First-principles data

Calculations on a V_Bi center in Sr₄BiI₅ in C2/m, monoclinic (in the growth regime where the defect forms most readily) with r²SCAN+rVV10 with HSE06 band edges (remark: further charges may be stable) yield a formation energy with Fermi level at valence band top (charge +3) of -0.87 eV, a formation energy with Fermi level at valence band top (charge +2) of -1.14 eV, a formation energy with Fermi level at valence band top (charge +1) of -0.82 eV and a formation energy with Fermi level at valence band top (charge 0) of 1.06 eV.

Calculations on Th₃Co₃Sb₄ in I4̄3d, cubic with r²SCAN yield a site moments (Th) of -0.08 μB, a site moments (Co) of 1.08 μB and a site moments (Sb) of 0.05 μB.

With r²SCAN, we obtain for MgB4O7 in Cmcm (at 300 K) a lattice thermal conductivity (a) of 32 W/(m K), a lattice thermal conductivity (b) of 34 W/(m K) and a lattice thermal conductivity (c) of 44 W/(m K).

Calculations on holes in vacancy-ordered double perovskite Cs₂PtBr₆ in Fm3̄m, cubic with r²SCAN with spin–orbit coupling (remark: The undoped crystal's own electrons and holes change the coefficient by 10 μV/K or more up to 10¹⁸ per cm³ at 900 K, and the second set's often at heavier doping and lower temperature too. Those values hang on the gap, and on giving electrons and holes the same relaxation time. r2SCAN usually makes a gap too narrow. HSE06 gives these bands a gap of 2.20 eV) yield a Seebeck coefficient at 600 K (doping 1e+18 per cm³) of 807 μV/K, a Seebeck coefficient at 600 K (doping 1e+19 per cm³) of 609 μV/K, a Seebeck coefficient at 600 K (doping 1e+20 per cm³) of 412 μV/K and a Seebeck coefficient at 600 K (doping 1e+21 per cm³) of 221 μV/K.

Calculations on Fe8Si in I4/mmm with r²SCAN yield a magnetisation of 2.28 T and a spin polarisation at Fermi level of -38 %.

With GGA-PBEsol, we obtain for Ni₂AgCuSn₄ in P3̄m1, trigonal a bulk modulus of 104 GPa.

With r²SCAN shifted to the HSE06 gap, we obtain for Rb₄RuO₄ in C2/m, monoclinic a refractive index at long wavelengths of 1.91, an electronic permittivity of 3.64, a refractive index at 589 nm of 2.09, a birefringence at long wavelengths of 0.274, a birefringence at 589 nm of 0.377 and an onset of direct absorption at 1 per μm of 2.12 eV.

Calculations on WPt₁₂Sn₃ in P4/mmm, tetragonal with r²SCAN yield a resistivity times mean free path along worst axis of 47.9 ×10⁻¹⁶ Ω m² and a spin polarisation of current of 26 %.

With r²SCAN+rVV10, we obtain for HgBeTe₂ in Pna2₁, orthorhombic a density of 6.97 g/cm³, an energy above competing phases of 14 meV/atom and a cohesive energy of 2.71 eV/atom.

With HSE12, we obtain for UNi2In in Fm-3m a calculated band gap of 0.00 eV. In experiments on it, the band gap is 0 eV (MnCu2Al type, a metal, no gap).

Calculations on HfPdSn in P6₃mc, hexagonal with r²SCAN yield a plasma frequency of 2.00 eV, a rms Fermi velocity of 3.99 ×10⁵ m/s, a resistivity times mean free path of 58.7 ×10⁻¹⁶ Ω m², a lowest plasma frequency of 1.49 eV, a highest plasma frequency of 2.21 eV and a resistivity times mean free path along best axis of 51.5 ×10⁻¹⁶ Ω m².

Calculations on MoNiB₂ in Pnma, orthorhombic with PBEsol with the coupling to phonons yield a Sommerfeld coefficient γ of 3.34 mJ/(mol K²).

With HSE, we obtain for La₂AgBiS₅ in Pnma, orthorhombic a calculated least direct gap of 1.93 eV, a calculated band gap with spin-orbit coupling of 1.69 eV and a calculated least direct gap with spin-orbit coupling of 1.75 eV.

Calculations on Fe2RhAu in I4/mmm with r²SCAN yield a net magnetic moment of 1.79 μB/atom.

With r²SCAN+U, we obtain for Mg₂NiO₃ in Immm, orthorhombic (300 K) a lattice thermal conductivity (a) of 35 W/(m K), a lattice thermal conductivity (b) of 34 W/(m K) and a lattice thermal conductivity (c) of 28 W/(m K).

Calculations on Zr₂TcRu in Fm3̄m, cubic with r²SCAN yield a product of λ and the phonons' mean square energy in r2SCAN, with any correction for spin-orbit coupling of 70 meV² and a logarithmic mean energy of the phonons that couple in r2SCAN, with any correction for spin-orbit coupling of 18.8 meV.

With r²SCAN, we obtain for CaInGaF6 in P312 a mean Bader charge (Ca) of 1.69 e, a mean Bader charge (In) of 0.98 e, a mean Bader charge (Ga) of 2.18 e and a mean Bader charge (F) of -0.81 e.

Calculations on V₂CoNiIr₂Al₂ in P4̄m2, tetragonal with r²SCAN yield a field gradient Vzz (Al) of -0.24 ×10²¹ V/m², a field gradient's asymmetry (Al) of 0.51, a quadrupole coupling size (Al) of 0.866 MHz and a highest NQR line (Al) of 0.249 MHz.

Calculations on KAlCr₂O₈ in P3̄m1, trigonal with r²SCAN yield a mean Bader charge (K) of 0.90 e, a mean Bader charge (Al) of 2.62 e, a mean Bader charge (Cr) of 2.23 e and a mean Bader charge (O) of -1.00 e.

With r²SCAN, we obtain for a Lu_Mg center (6-fold site) in Mg₃Nb₆O₁₁ in P3̄m1, trigonal (1/6 substitution) (remark: doubtful) a substitution energy of -0.48 eV.

Calculations on YCuSn in P6₃/mmc, hexagonal with r²SCAN yield an interband ε2 (3 eV) of 9.3 and an interband ε2 (5 eV) of 9.5.

Calculations on K₃AgZr₂Se₆ in C2/m, monoclinic with r²SCAN+rVV10 yield an energy above hull of 28 meV/atom, a cohesive energy of 4.24 eV/atom and a density of 4.63 g/cm³.

Calculations on HgGa₄As₄Se in R3m, rhombohedral with r²SCAN+rVV10 yield a bulk over shear modulus of 1.83, a longitudinal sound speed of 4.48 km/s, a transverse sound speed of 2.52 km/s, a mean sound speed of 2.80 km/s, a Debye temperature of 291 K and a minimum lattice thermal conductivity of 0.64 W/(m K).

With r²SCAN, we obtain for Be₂GeSiAs₄ in I4̄, tetragonal (600 K) a median free path (heat carriers) of 180 nm, a median speed (heat carriers) of 3.0 km/s and a median lifetime (heat carriers) of 46 ps.